Simulation summary

At the DFT (r2SCAN) level, LaRh2In2 (P4/nmm) shows an Im ε_inter at ħω = 0.5 eV of 72, an Im ε_inter at ħω = 0.75 eV of 52, an Im ε_inter at ħω = 1 eV of 37, an Im ε_inter at ħω = 1.25 eV of 28, an Im ε_inter at ħω = 1.5 eV of 18 and an Im ε_inter at ħω = 2 eV of 21.
According to the study of doping limits (r2SCAN, against HSE06's band edges), Al4Si2C5 (P2_1/c, #14) has an E_F − E_V at the p-type doping limit of 0.87 eV, an E_C − E_F at the n-type doping limit of 0.49 eV and a lower of the n-type and p-type doping limits of 0.49 eV.
According to hybrid DFT (HSE06), RbTlCuAuI4 (C2, #5) (-1% strain applied along the [100] axis) has a frequency of the lowest Γ-point optical mode (negative values denote imaginary frequencies) of 19.12 1/cm.
According to r2SCAN+rVV10, SnSb2O3Br2 (P21/m) has a cell volume per atom of 24.1 A^3/atom.
At the DFT (r2SCAN) level, Sr2Au4In3Sn (P-4m2) shows a 4d-projected local density of states at the Fermi level per eV per strontium atom of 0.45, a 5d-projected local density of states at the Fermi level per eV per gold atom of 0.087, a 5s-projected local density of states at the Fermi level per eV per indium atom of 0.076, a 5p-projected local density of states at the Fermi level per eV per indium atom of 0.55, a 5s-projected local density of states at the Fermi level per eV per tin atom of 0.063 and a 5p-projected local density of states at the Fermi level per eV per tin atom of 0.33.
At the r2SCAN+rVV10 level, Tl2PuSnS4 (P2/m, #10) shows a 3p-projected local density of states at the Fermi level per eV per sulfur atom of 0.083.
According to r2SCAN+rVV10, a Nb5Ge3(211) [I4/mcm]/Th3N4(0001) [R-3m] stack (remark: this method failed a lab check: work of separation) has an interface separation energy of 2.13 J/m2.
According to DFT-PBEsol, SrTeSe2 (P4mm, #99) has an E_f of -0.97 eV per atom.
According to r2SCAN+U+rVV10 shifted to the HSE06 gap, Rb2LiCrI6 (C2/m) has a static index of refraction (electronic only) of 2.07, a high-frequency dielectric constant of 4.30, an index of refraction n for 589 nm light of 2.35, a birefringence Δn at long wavelengths of 0.058, an optical birefringence at 589 nm of 0.192 and a lowest photon energy with direct absorption coefficient α_dir ≥ 1 μm⁻¹ of 2.29 eV.
According to DFT (r2SCAN), CaNbVO6 (Cm, #8) has a median optical transition energy of 6.653 eV.
At the RPA+ on HSE06's orbitals level, H_i migration in zinc-blende boron nitride (singly positive) (remark: this method missed its lab check) shows an E_m (3D) of 0.40 eV.
According to DFT (r2SCAN), La3RuSbSiO2Br (P4/nmm, #129) has a bulk modulus B of 67 GPa.
At the DFT (r2SCAN) level, Mg4Rh3Zn (I4/mmm) shows an absolute value of the nuclear quadrupole coupling constant of zinc of 7.10 MHz and a Zn NQR frequency ν_NQR (highest line) of 2.13 MHz.
At the HISS level, a (110)-oriented surface of SrY4In5 (P4/mmm, #123) (t_film = 5.3 Å) (remark: doubtful) shows a density of states N(E) averaged over approximately E_F ± 0.2 eV of 0.499 states/eV per atom.
According to r2SCAN shifted to the HSE06 gap, wolframite-type GaTaO4 (P2/c) has a lowest photon energy with direct absorption coefficient α_dir ≥ 1 μm⁻¹ of 5.42 eV, a calculated offset of the absorption onset above the band gap of 0.25 eV, a lowest photon energy with direct absorption coefficient α_dir ≥ 10 μm⁻¹ of 5.78 eV, an α_dir(589 nm) of 0.00 per μm and an ideal solar conversion efficiency of a 0.5 micron thick PV cell without phonon-assisted absorption of 0.0 %.
According to DFT (LDA), Sc2SnSb (Cmcm, #63) (remark: doubtful: it includes the strain energy of another functional's geometry) has an E_f of -0.84 eV per atom.